DFT results

1. S (sulphur) in Pm$\bar{3}$m: PET-OMAD-S (machine-learned potential) volume of the unit cell (1 atom) 16.24 Å³, volume per atom 16.24 Å³
2. GaZnGeN$_3$ in P2$_1$: DFT (r2SCAN) unit cell volume (24 atoms) 273.4 Å³
3. PNTe in P1: r²SCAN+rVV10 unit cell volume (Z = 20) 1289 Å³
4. Ba(IO3)2·H2O in P-1: r²SCAN+rVV10 cell volume (Z = 2) 347.8 Å³
5. B$_2$N$_2$Se in P2: DFT (r2SCAN) unit cell volume 550.5 Å³, number of atoms in the cell 30
6. Cu$_5$In in P$\bar{3}$m1: MACE-MPA-0 (machine-learned potential) unit-cell volume 85.78 Å³, number of formula units Z 1
7. In4Ga3Sb7 in R3m: DFT (r2SCAN) volume of the conventional unit cell (hexagonal axes) 1365 Å³, number of formula units Z 3
8. NS3F in Pc: PET-MAD-S 1.6+D3(BJ) (machine-learned potential) cell volume (Z = 2) 202.8 Å³, volume per atom 20.28 Å³
9. LiFe5O8 in P4332: r²SCAN+U conventional cell volume (Z = 4) 580.7 Å³, volume per atom 10.37 Å³
10. CrRh3Pt2 in Cm: PET-OMat-S (machine-learned potential) unit-cell volume (12 atoms) 170.1 Å³
11. Ni$_4$MnCr in Amm2: DFT (PBEsol) (remark: doubtful) volume of the unit cell 126.6 Å³, number of atoms in the cell 12
12. HfSrF$_6$ in Fm$\bar{3}$m: DFT (r2SCAN) volume of the unit cell 689.9 Å³, number of atoms in the cell 32
13. PtIrBa$_2$O$_6$ in Fm$\bar{3}$m: mBEEF volume of the conventional unit cell (Z = 4) 536.8 Å³
14. SnIn$_2$SiO$_7$ in Cm: SevenNet-l3i5 (machine-learned potential) unit cell volume 304.5 Å³, number of atoms in the cell 22, volume per atom 13.84 Å³
15. bcc niobium metal: DFT (PBE) cell volume (2 atoms) 36.09 Å³
16. NiRuGeSi in P2$_1$: DFT (r2SCAN) unit cell volume 102.0 Å³, number of formula units Z 2